Simulation summary

[SevenNet-l3i5 (machine-learned potential)] Au3AsO6 (Cmmm): cell volume (20 atoms) = 271.2 Å³
[PBEsol] ZrCuTlN2 (P-4m2): conventional cell volume (Z = 1) = 88.16 Å³
[PET-OMat-S+D3(BJ) (machine-learned potential)] In2Te5(I): cell volume V (28 atoms) = 940.0 Å³
[MEAM (force field)] Pd4Cu5 (Immm): volume of the unit cell (Z = 2) = 229.1 Å³, volume per atom = 12.73 Å³
[PET-OMat-S (machine-learned potential)] SrZrPt2 (P4/mmm): cell volume V (Z = 1) = 88.84 Å³
[PBEsol] RhNaCs2F6 (Fm-3m): volume of the unit cell = 657.6 Å³, number of atoms in the cell = 40
[PET-OMat-S (machine-learned potential)] Sr2AlGaSi2H2 (Pm): volume of the unit cell (8 atoms) = 152.1 Å³
[PBE] MnV3P3 (C2/m): volume of the conventional unit cell = 359.5 Å³, number of formula units Z = 4
[TM] Sn2Tl3AlLa3 (Cm): conventional cell volume = 512.1 Å³, number of formula units Z = 2
[rev-vdW-DF2] Ag2SbF8 (C2/m): conventional cell volume = 327.1 Å³, number of atoms in the cell = 22, volume per atom = 14.87 Å³
[PET-OMat-S (machine-learned potential)] NiPtPdCo (Pm): volume of the conventional unit cell = 106.3 Å³, number of atoms in the cell = 8
[PBE] Sn4Ge3 (C2/m): volume of the conventional unit cell (14 atoms) = 356.4 Å³
[r2SCAN+D4] Mg2BeTe2Se (Cm): volume of the unit cell (Z = 4) = 654.4 Å³
[r2SCAN] Fe2TaIn (Fm-3m): volume of the conventional unit cell (16 atoms) = 240.2 Å³, volume per atom = 15.01 Å³
[r2SCAN] Ni2RhTa (P4/mmm): conventional cell volume = 51.47 Å³, number of formula units Z = 1
[MACE-MPA-0 (machine-learned potential)] AlMg2CuTe4 (I-42m): unit cell volume (Z = 2) = 500.7 Å³
[r2SCAN] AgBaNaSiO4 (P213): unit cell volume (Z = 4) = 501.8 Å³
[PBEsol] GeTaNbO6 (P42nm): unit cell volume (Z = 2) = 220.0 Å³
[PBE+D3(BJ)] TaHfSe4 (P2/m): unit-cell volume (Z = 1) = 134.3 Å³
[r2SCAN+D3] chalcopyrite ZnSiP2 (I-42d): unit cell volume = 298.2 Å³, number of atoms in the cell = 16, volume per atom = 18.64 Å³
[r2SCAN] Sn4Rh (Ccce): unit cell volume (20 atoms) = 466.1 Å³, volume per atom = 23.30 Å³
[r2SCAN] Ir4RhMo (Cmmm): cell volume (12 atoms) = 171.4 Å³
[PBEsol] GaRh2Fe (P4/mmm): cell volume (Z = 1) = 52.64 Å³, volume per atom = 13.16 Å³
[PET-OMat-S+D3(BJ) (machine-learned potential)] tetragonal LaOCl (P4/nmm): volume of the unit cell (Z = 2) = 115.4 Å³
[r2SCAN+U] Mn5Y6CaO18 (P21): cell volume (Z = 2) = 698.4 Å³
[r2SCAN] TlSbTeO6 (P312): cell volume = 150.5 Å³, number of formula units Z = 1, volume per atom = 16.72 Å³
[r2SCAN] Ta8Ca7O27 (R3m): unit cell volume (hexagonal axes) = 1704 Å³, number of atoms in the cell = 126
[r2SCAN] InAl5P3As3 (Cm): volume of the conventional unit cell = 539.2 Å³, number of atoms in the cell = 24
[r2SCAN] Al5CoRu4 (P4/mmm): unit cell volume (Z = 1) = 129.2 Å³
[r2SCAN] Zr4InTe8 (R-3m): unit cell volume (hexagonal axes) = 1344 Å³, number of atoms in the cell = 39, volume per atom = 34.45 Å³
[LAK] Ru2NbTa (P4/mmm): volume of the unit cell = 66.55 Å³, number of formula units Z = 1
[r2SCAN] Pt3CaO6 (C2/m): cell volume V = 280.0 Å³, number of atoms in the cell = 20